DFT results

The (401) surface of V2W5 (space group C2/m) (ending in V2W5 over V2W5) was studied in r2SCAN, where its work function equals 4.8 eV.

Within BEEF-vdW, a NiFe(101) slab (space group I4_1/amd) (12.5 Å film) is found to have a work function of 4.7 eV.

Within BEEF-vdW, the (100) surface of WPt2Ni2 (space group C2/m) (9.0 Å film) is found to have a work function of 5.2 eV.

Within r2SCAN, a LiBaN(110) slab (space group P4_2/mmc) is found to have a work function of 1.5 eV.

The (10-11) surface of HfCo6Si6 (space group P6/mmm) (3.7 Å film) was studied in r2SCAN+rVV10, where its work function equals 4.9 eV.

The (110) face of domeykite (Cu3As) was studied in r2SCAN, where its work function equals 4.5 eV.

Within r2SCAN, a Mg2Y3Au2AgIn(110) slab (space group Amm2) (7.7 Å film) is found to have a work function of 3.4 eV.

a TiCo4Ge3(112) slab (space group P4/mmm) was studied in r2SCAN, where its work function equals 4.6 eV.

Within PBEsol, a TiRe(310) slab (space group Pm-3m) is found to have a work function of 3.9 eV.

Within r2SCAN, the (100) surface of ZrTa4Nb5 (space group P4/mmm) (ending in 5 Nb over ZrTa4) is found to have a work function of 3.6 eV.

Within r2SCAN, the (010) surface of TaNbCu2Al2 (space group Amm2) is found to have a work function of 4.5 eV.

Within r2SCAN, a MnFe2Co2(010) slab (space group Fmmm) (7.9 Å film) is found to have a work function of 4.6 eV.

The (102) surface of MgZr2N3 (space group Pnma) was studied in r2SCAN, where its work function equals 2.3 eV.

a ScPtSn(10-10) slab (space group P-62c) (outermost layer Sc, subsurface Sc and 2 Pt) was studied in r2SCAN, where its work function equals 3.7 eV.

The (001) surface of AuAl (space group P21/m) (ending in Al over Au) was studied in r2SCAN, where its work function equals 4.4 eV.

Within r2SCAN, the (11-21) surface of ScOsGe (space group P-62m) (ending in 2 Ge over 2 Sc) is found to have a work function of 4.1 eV.

Within r2SCAN, a V2Mn3C3(113) slab (space group C2/m) is found to have a work function of 4.3 eV.

Within r2SCAN, the (10-11) surface of Ta14AuS2 (space group R-3) (ending in half a plane of Ta over Ta and Ta) is found to have a work function of 4.0 eV.

Within r2SCAN, a Ti8S3(20-1) slab (space group C2/m) (outermost layer S (out of TiS), subsurface TiS) is found to have a work function of 3.8 eV.

In the lab, TaB (Cmcm) shows a work function of 2.89 eV. Within r2SCAN, a CrB-type TaB(010) slab is found to have a work function of 4.8 eV.

Within r2SCAN, a Ba3Sc2TaO9(0001) slab (space group P-3m1) (outermost layer Ba, subsurface 3 O) is found to have a work function of 5.4 eV.

Within vdW-DF, an IrNi(10-10) slab (space group R-3m) (6.1 Å film) is found to have a work function of 4.6 eV.

Within PBEsol, an YGa4(100) slab (space group Imma) (6.6 Å film) is found to have a work function of 3.9 eV.

The (0001) surface of Sc2Co3Si (space group P63/mmc) (no spin) was studied in PBEsol, where its work function equals 3.2 eV.

Within r2SCAN, a NbRuRhAl(110) slab (space group P4mm) (6.3 Å film) is found to have a work function of 4.5 eV.

The (111) surface of FeRh2S4 (space group Fd-3m) (ending in Rh over Fe) was studied in r2SCAN, where its work function equals 3.9 eV.

a LaCuGe2(001) slab (space group Cmcm) (outermost layer LaCuGe2, subsurface LaCuGe2) was studied in r2SCAN, where its work function equals 3.8 eV.

Within r2SCAN, a Ba2MgGa3Al4(100) slab (space group P-4m2) (outermost layer BaMgGaAl2, subsurface BaGa2Al2) is found to have a work function of 3.4 eV.

Within r2SCAN, a CaPd2Ge2(001) slab (space group I4/mmm) (outermost layer a half-occupied layer of Ca, subsurface Ge) is found to have a work function of 2.3 eV.

Within r2SCAN, an Y2ScAu(010) slab (space group Imm2) (12.7 Å film) is found to have a work function of 3.4 eV.

Within AM05, a FeAlGe(001) slab (space group P4/nmm) (5.5 Å film) is found to have a work function of 3.8 eV.

a Sc2GaP(111) slab (space group Cmcm) was studied in r2SCAN+rVV10, where its work function equals 4.0 eV.